{"formula": "rock-salt BaSe", "sg": "Fm-3m", "xc": "HSEsol", "unit-cell parameter a [Å]": 6.564, "experiment": "a = 6.589 Å (NaCl (B1) type)"}
{"formula": "tetragonal In3LiP2Te2", "sg": "P-4m2", "xc": "WC", "CBM effective mass [m₀]": 0.09}
{"formula": "hexagonal AlW2TiC2", "sg": "P63/mmc", "xc": "r²SCAN", "intraband plasma frequency [eV]": 3.66, "r.m.s. Fermi speed [×10⁵ m/s]": 3.66, "ρ_0λ product [×10⁻¹⁶ Ω m²]": 14.4, "lowest free-carrier plasma energy [eV]": 2.75, "largest principal value of ω_p [eV]": 4.04, "figure of merit ρλ along the optimal transport axis [×10⁻¹⁶ Ω m²]": 11.6}
{"formula": "monoclinic TaInO3", "sg": "C2/m", "xc": "r²SCAN", "energy above hull (E_hull) [meV/atom]": 79, "atomization energy per atom [eV/atom]": 6.19, "mass per unit volume [g/cm^3]": 6.72, "formation energy with SOC [eV/atom]": -2.410}
{"formula": "rhombohedral BiYO3", "sg": "R3c", "case": "Fe_Y", "xc": "r2SCAN with HSE06 band edges", "remark": "further charges may be stable", "(2+/0) transition level above the valence band [eV]": 1.05, "(2+/0) transition level below the conduction band [eV]": 3.25, "acceptor ionization energy (0/−) [eV]": 2.96, "(0/−) acceptor level below the conduction band [eV]": 1.34, "(−/2−) double acceptor level above the valence band [eV]": 3.52, "(−/2−) double acceptor level below the conduction band [eV]": 0.78}
{"formula": "tetragonal NiFe3", "sg": "P4/mmm", "xc": "r2SCAN + spin-orbit coupling", "spin magnetisation [T]": 2.34}
{"formula": "BaHo2O4", "sg": "Pnma", "xc": "r²SCAN", "NN Ho–O separation [Å]": 2.23, "NN Ba–O separation [Å]": 2.70}
{"formula": "PdGeS3", "sg": "Cmc21", "xc": "HSE06", "calculated minimum direct band gap [eV]": 2.15, "calculated energy gap including spin-orbit interaction [eV]": 1.66}
{"formula": "orthorhombic Ba2SbCl", "sg": "Pnma", "case": "121Sb Mössbauer parameters", "xc": "r2SCAN+rVV10", "δ(Sb) relative to InSb [mm/s]": 1.22, "eQV_zz(Sb) [mm/s]": 1.75, "electric field gradient (EFG) V_zz at antimony nuclei [×10²¹ V/m²]": -3.99, "Sb quadrupolar asymmetry parameter η_Q": 0.78}
{"formula": "monoclinic C20H14S2", "sg": "P21/c", "case": "at a pressure of 4 GPa", "xc": "TASK", "hole conductivity effective mass (directional harmonic mean) [m₀]": 1.727}
{"formula": "monoclinic Y6AsP2Te3", "sg": "C2/m", "case": "(131)-oriented surface, top layer 3 Y, then AsP2Te3", "xc": "r2SCAN+rVV10", "WF [eV]": 3.07}
{"formula": "tetragonal CuSb2Xe4F20", "sg": "I-4", "xc": "r2SCAN+rVV10 shifted to the HSE06 gap", "static index of refraction (electronic only)": 1.52, "high-frequency dielectric constant": 2.32, "index of refraction n for 589 nm light": 1.54, "optical birefringence (λ → ∞)": 0.009, "double refraction for 589 nm light": 0.011, "V_d": 56}